Simulation summary

According to r2SCAN+U, Li2VBr2Cl2 (Cmmm, orthorhombic) has a computed electronic band gap of 3.30 eV.
At the r2SCAN meta-GGA level, MoFeSi (Cmcm) shows a maximum on-site magnetic moment of 1.80 Bohr magnetons, a saturation magnetisation μ_0M_s of 0.00 T, an abs(P(E_F)) of 0.00 % and an energy of the lowest non-ferromagnetic order relative to the ferromagnetic state of -13 meV per magnetic atom.